## Mn₂MoN (No. 160)
PET-OMat-S (machine-learned potential) results
incompressibility: 217 GPa

## Na4Sn3S8 (C2/c)
HSE results
computed minimum vertical gap between the valence and conduction bands: 2.80 eV
computed Eg (with SOC): 2.69 eV

## CuAu-ordered copper indium sulfide (No. 115), ε_[110] = -0.5%, uniaxial
LDA results
computed energy band gap: 0.00 eV
observed: unstrained CuInS2 (chalcopyrite, I-42d): band gap 1.43 eV

## In₅N₂P₂As (No. 160), +0.8% equibiaxial strain in (0001)
PET-MAD-S 1.6 (machine-learned potential) results
lowest zone-center optical phonon frequency (negative if imaginary): 34.54 cm-1

## half-Heusler MgCuSb
r²SCAN results
highest phonon energy ħω_max: 33 meV

## SrMo2(PO4)3 (P-1)
r²SCAN+U shifted to the HSE06 gap results
refractive index for 589 nm light polarised at an angle of 48° to the b-axis: 1.76
refractive index at 589 nm in a direction 17° from the a axis: 1.80
589 nm refractive index for polarization 20° off the c-axis: 1.88

## AlₓGa₁₋ₓP (x = 0.6875)/In₀.₀₆₂₅Al₀.₈₇₅Ga₀.₀₆₂₅As heterojunction on GaAs(001)
HSE06 with spin–orbit coupling results
conduction band offset Ec(In₀.₀₆₂₅Al₀.₈₇₅Ga₀.₀₆₂₅As) − Ec(Al₀.₆₈₇₅Ga₀.₃₁₂₅P): 0.337 eV
valence band offset Ev(Al₀.₆₈₇₅Ga₀.₃₁₂₅P) − Ev(In₀.₀₆₂₅Al₀.₈₇₅Ga₀.₀₆₂₅As): -0.259 eV
computed energy gap of Al₀.₆₈₇₅Ga₀.₃₁₂₅P: 1.838 eV
computed energy gap of In₀.₀₆₂₅Al₀.₈₇₅Ga₀.₀₆₂₅As: 1.917 eV

## MoRu₇ (No. 187), dilute solid solution of copper
r²SCAN results
remark: it replaces Ru
enthalpy of solution at saturation: 0.68 eV
misfit volume ΔV: -1.4 Å³ per solute atom

## SrPbBr₄ (No. 12)
r²SCAN+rVV10 results
shortest Pb–Br distance: 3.03 Å
shortest Sr–Br distance: 3.04 Å

## Sc₆PtAg₅ (No. 71)
r²SCAN results
reflectivity (450 nm): 34 %
reflectivity (550 nm): 34 %
reflectivity (633 nm): 50 %
reflectivity (650 nm): 52 %

## silver(I) dichromate (No. 2), electron transport
HSE06 with spin–orbit coupling results
Seebeck coefficient at 600 K and a carrier concentration of 1e+18 cm⁻³: -776 μV/K
Seebeck coefficient at 600 K and a carrier concentration of 1e+19 cm⁻³: -578 μV/K
Seebeck coefficient at 600 K and a carrier concentration of 1e+20 cm⁻³: -379 μV/K
Seebeck coefficient at 600 K and a carrier concentration of 1e+21 cm⁻³: -181 μV/K

## GdNi₂O₄ (No. 227)
HSE results
computed single-spin-channel band gap: 5.09 eV